Simulation summary

| crystal | space group | theory | remark | result |
|---|---|---|---|---|
| La2Ni2Zn | #15 | DFT (r2SCAN) | - | net moment per formula unit 0.00 μB |
| PrCo4B4 | P42/n | DFT (r2SCAN) | 4f moments left out; the magnetic order is undecided | magnetic moment 0.00 μB per formula unit |